DFT results

Task: estimate the perturbation theory (r2SCAN) result for BiCaKCl₆ (space group P3̄1c, no. 163).
Answer: high-frequency dielectric constant used as input to AMSET 2.8

Task: estimate the perturbation theory (r2SCAN) result for marcasite-type RuTe₂ (temperature: 600, bands: hse06, carriers: electrons, doping: 19).
Answer: high-frequency dielectric constant used as input to AMSET 17.7

Task: estimate the perturbation theory (r2SCAN) result for BiPdLa (space group F4̄3m, no. 216) (temperature: 300, bands: hse06, carriers: holes, doping: 19).
Answer: high-frequency dielectric constant used as input to AMSET 19.3

Q: What does perturbation theory (r2SCAN) give for SnYLiTe₃ (space group Imm2, no. 44) (temperature: 600, bands: hse06, carriers: holes, doping: 19)?
A: The high-frequency dielectric constant used as input to AMSET is 12.7.